1. La-Mg-Ga compound LaMg6Ga2 (P4/mmm): r2SCAN energy released on reaction with solid magnesium 0.00 eV per Mg atom, weight gain in the first step of magnesium uptake 0.0 %
2. dihafnium selenide (Hf2Se) (P63/mmc): r2SCAN energy released on reaction with solid magnesium 0.15 eV per Mg atom, weight gain in the first step of magnesium uptake 5.6 %
3. lanthanum zirconium copper oxide La2Zr2Cu2O (I4/mmm): r2SCAN energy released on reaction with solid magnesium 0.25 eV per Mg atom, weight gain in the first step of magnesium uptake 2.6 %